DFT results

Zn8Ge8Sb15N [C2] by HSEsol → net moment per formula unit 0.00 μB
Li2BaMg2Si2 [R-3m] by rev-vdW-DF2 → net moment per formula unit 0.00 μB
MgMnBr6 [P-1] by PBEsol (remark: doubtful: it relaxed to a cell whose proportions differ from the given one's by over 8%; another spin order may be lower) → net moment per formula unit 3.00 μB
Ta6Nb2PbSnB8 [Imm2] by r²SCAN → net moment per formula unit 0.00 μB
Cr5P4I4 [P3m1] by revPBE (remark: another spin order may be lower) → net moment per formula unit 12.60 μB
Ba2Mg4Zn3Ga [P-4m2] by r²SCAN → net moment per formula unit 0.64 μB
CaEuPBr [R3m] by r2SCAN+rVV10 → net moment per formula unit 7.0 μB
ilmenite nickel titanate by PBEsol+SOC (remark: not the ground state) → net moment per formula unit 2.00 μB
EuFCl [P4/nmm] by r2SCANh → net moment per formula unit 7.00 μB
Zr6Ni7Ga16 [Fm-3m] by r²SCAN → net moment per formula unit 0.00 μB
Cs2NaRuC6N6 [Fm-3m] by r²SCAN (remark: another spin order may be lower) → net moment per formula unit 1.00 μB
TlGa25SbAs25 [R3] by r2SCANh → net moment per formula unit 0.00 μB
Sc6Ir7Ga16 [Fm-3m] by r²SCAN → net moment per formula unit 0.00 μB
Cs2Ag2CrTe4 [C2/m] by PBEsol (remark: another spin order may be lower) → net moment per formula unit 2.72 μB
TlLaO2 [R-3m] by r2SCAN+rVV10 → net moment per formula unit 0.00 μB
Hf2WTiO8 [Cmm2] by HSE06 (remark: another spin order may be lower) → net moment per formula unit 2.00 μB
YPt4In [Cmmm] by r²SCAN → net moment per formula unit 0.00 μB
Rb4BP2 [R-3m] by r2SCAN+rVV10 (remark: the magnetic order is undecided) → net moment per formula unit 0.93 μB
zinc phosphate [C2/c] by HSE06 → net moment per formula unit 0.00 μB
NaTlSe3 [Cmc2_1] by r2SCAN+rVV10 → net moment per formula unit 0.00 μB
AlBiFe2O6 [R3] by r2SCAN+rVV10 (remark: another spin order may be lower) → net moment per formula unit 6.0 μB
PbSnF2 [P6_3/mmc] by r2SCAN+rVV10 → net moment per formula unit 0.00 μB
CoFe7 [Fm-3m] by TASK (remark: another spin order may be lower) → net moment per formula unit 22.15 μB
SrPtAl [Pnma] by r²SCAN → net moment per formula unit 0.00 μB
CaCuF4 [I4/mcm] by r²SCAN → net moment per formula unit 0.00 μB
WSeBr4 [Cc] by r²SCAN → net moment per formula unit 0.00 μB
CaIrGe2 [Cmcm] by r²SCAN → net moment per formula unit 0.00 μB
Y3ThO6 [P2_1/m] by r²SCAN → net moment per formula unit 0.00 μB
alpha-nickel molybdate [C2/m] by r2SCAN+U (remark: the magnetic order is undecided) → net moment per formula unit 2.00 μB
tin disulfide [Fd-3m] by r²SCAN → net moment per formula unit 0.00 μB
Cu2F3 [R-3c] by PBEsol (remark: another spin order may be lower) → net moment per formula unit 1.0 μB
FeIr2Mg3 [P4/mmm] by HSE06 (remark: not the ground state) → net moment per formula unit 3.17 μB